Zr3Ti3Al2Si (P-62m) | PBEsol+DMFT | electronic specific heat coefficient 30.024 mJ/(mol K²)